Simulation summary

With PBE+D3(BJ), we obtain for HfZrSSe3 (space group P3m1) a conventional cell volume of 141.8 Å³ and a number of formula units Z of 1. With DFT (PBE), we obtain for the Ra-Ir compound RaIr2 (space group P6/mmm) a conventional cell volume (3 atoms) of 81.93 Å³ and a volume per atom of 27.31 Å³. Calculations on ordered Ba0.5Sr0.5Ag2 (space group Immm) with SG4 yield a conventional cell volume of 324.4 Å³ and a number of atoms in the cell of 12. With revTPSS, we obtain for AlOCl (space group Pmmn) (remark: it relaxed far from the starting structure) a conventional cell volume of 109.1 Å³ and a number of atoms in the cell of 6. Calculations on NaTe2O6 (space group Fd-3m) with DFT (r2SCAN) yield a conventional cell volume (72 atoms) of 1111 Å³. With MACE-MPA-0 (machine-learned potential), we obtain for SnTiO3 (tin titanium oxide) (space group Amm2) a conventional cell volume (10 atoms) of 136.5 Å³. With PET-OMAD-S+D3(BJ) (machine-learned potential), we obtain for ordered HfS1.75Se0.25 (space group Pm) a conventional cell volume of 250.4 Å³ and a number of atoms in the cell of 12. With DFT (r2SCAN), we obtain for Fe2Co2Ge (iron cobalt germanide) (space group R-3m) a conventional cell volume (hexagonal axes) of 174.6 Å³ and a number of atoms in the cell of 15. Calculations on rock-salt CsF (space group Fm-3m) with PBEsol+D3 yield a conventional cell volume of 206.7 Å³, a number of formula units Z of 4 and a volume per atom of 25.84 Å³. With DFT (PBEsol), we obtain for BSiSbN4 (space group R3) a conventional cell volume (hexagonal axes) of 308.7 Å³, a number of formula units Z of 3 and a volume per atom of 14.70 Å³. Calculations on BPSe4 (space group I-4) with DFT (r2SCAN) yield a conventional cell volume of 278.4 Å³ and a number of atoms in the cell of 12. Calculations on Co4Pt5Cu (space group Cm) with DFT (r2SCAN) yield a conventional cell volume of 268.6 Å³, a number of atoms in the cell of 20 and a volume per atom of 13.43 Å³. Calculations on KInZr2Te4 (potassium indium zirconium telluride) (space group R-3m) with DFT (r2SCAN) yield a conventional cell volume (hexagonal axes, 24 atoms) of 739.2 Å³. Calculations on Ca5Bi2O2 (calcium bismuth oxide) (space group P4/mmm) with hybrid DFT (HSE06) yield a conventional cell volume of 217.6 Å³ and a number of atoms in the cell of 9. With DFT (r2SCAN), we obtain for Na4Au2PBi (space group Amm2) a conventional cell volume of 387.2 Å³, a number of formula units Z of 2 and a volume per atom of 24.20 Å³. With DFT (r2SCAN), we obtain for PbMoF6 (lead molybdenum fluoride) (space group P312) a conventional cell volume of 136.2 Å³ and a number of formula units Z of 1. With DFT (r2SCAN), we obtain for Ti3Ta18Nb3Hg5Cd (space group Cmm2) a conventional cell volume of 1110 Å³ and a number of atoms in the cell of 60. With DFT (r2SCAN), we obtain for ScCuSi (scandium copper silicide) (space group P63/mmc) a conventional cell volume of 95.69 Å³, a number of formula units Z of 2 and a volume per atom of 15.95 Å³. With PET-MAD-S 1.6 (machine-learned potential), we obtain for CoNiGeSi (space group P21) a conventional cell volume (Z = 2) of 92.13 Å³ and a volume per atom of 11.52 Å³. Calculations on Er (space group P63/mmc) with SCAN yield a conventional cell volume (2 atoms) of 59.72 Å³ and a volume per atom of 29.86 Å³. With DFT (r2SCAN), we obtain for WFe4NiAl4 (space group Pmmn) a conventional cell volume (Z = 2) of 237.8 Å³. With rMS-RPBEl, we obtain for In4P3Sb (space group P3m1) a conventional cell volume of 228.0 Å³ and a number of formula units Z of 1. Calculations on the Cu-Al compound Cu2Al (space group Fm-3m) with vdW-DF3-opt2 yield a conventional cell volume of 178.6 Å³, a number of atoms in the cell of 12 and a volume per atom of 14.89 Å³. With SevenNet-l3i5 (machine-learned potential), we obtain for MnFe3 (space group P-6m2) a conventional cell volume of 44.08 Å³, a number of atoms in the cell of 4 and a volume per atom of 11.02 Å³.